Computed values

According to r2SCAN, V4MnRu3 in P4/mmm has a real part of the dielectric function at 633 nm of 7.0 and an optical dielectric constant (imaginary part, 633 nm) of 31. According to r2SCAN, rhombohedral La3YPt8 in R3m has a principal component of the electric field gradient at the yttrium site of 0.37 ×10²¹ V/m² and an asymmetry parameter of the electric field gradient at Y of 0.00. According to r2SCAN, La3MgAlS7 in P63 has an energy above hull (E_hull) of 0.0 meV per atom, an energy of cohesion of 5.30 eV atom⁻¹ and a ρ_calc of 4.13 g/cm^3. According to r2SCAN, hexagonal Sc3CoGa3Sn2 in P-62m has a mean interband ε″ (800–2500 nm) of 18. According to r2SCAN, hexagonal BaZnSi in P63/mmc has a G of 34.1 GPa, a Young's modulus (Y) of 82.8 GPa, a lateral contraction ratio ν of 0.21, a ρ_calc of 4.76 g/cm^3, a bulk modulus of 48.1 GPa and a universal anisotropic index of 0.11. According to r2SCAN, hexagonal V4C2AsS in P-6m2 has a R(450 nm) of 41 %, a R(550 nm) of 52 %, a R(633 nm) of 52 % and a R(650 nm) of 52 %. At the r2SCAN level, monoclinic ordered MgS0.6Se0.4 in Cm shows an average distance from the Mg site to its 4 nearest neighbors of 2.498 Å. According to r2SCAN+D3(BJ), GaSeF in C2/m (remark: doubtful) has a lowest zone-center optical phonon frequency (negative if imaginary) of 35.57 1/cm.